First-principles data

According to PBEsol, Fe5Co2Rh in I4/mmm has a mixing energy relative to Fe₅Rh₃ and Fe₅Co₃ in the Im-3m structure of 20.81 meV per atom, a Voigt–Reuss–Hill shear modulus of 102.3 GPa, a modulus of elasticity (Hill average) of 264.8 GPa, a largest normal-mode wavenumber at the simulation cell's Brillouin-zone center of 326.7 cm^-1, a Voigt-Reuss-Hill Poisson ratio ν_VRH of 0.294 and a v_L (polycrystal) of 6.263 km s⁻¹.